NaCHN4·H2O (Pmma) by r2SCAN + SOC → valence-band spin splitting 0.00 meV, linear-in-k valence-band spin-splitting parameter 0.00 eV Å, conduction-band spin splitting Δ$_{c}$ 0.00 meV, CB spin-splitting coefficient α 0.00 eV Å
Re$_{2}$MoS$_{5}$Te (Cm) by BEEF-vdW (remark: doubtful: the cell and its end members may not have kept one structure) → Mo$_{3}$S$_{5}$Te–Re$_{3}$S$_{5}$Te mixing energy (Cm endmembers as reference) 3.850 meV atom⁻¹
GeBiSbTe4 (Cm) by r2SCAN+rVV10 (remark: doubtful: it includes the strain energy of another functional's geometry) → ΔH$_{f}$ -0.13 eV per atom
BaAlGaSe$_{4}$ (Ama2), +3% uniaxial strain along [001] by DFT (PBEsol) → average volume per atom 28.5 Å^3/atom